DFT results

SevenNet-l3i5 (machine-learned potential) gives Zn3CuO4 (space group Pm-3m) a unit cell volume (8 atoms) of 80.07 Å³ and a volume per atom of 10.01 Å³.
r2SCAN predicts that Na₃Sm₂TmS₆ (space group C2/m) has a unit cell volume of 554.6 Å³ and a number of formula units Z of 2.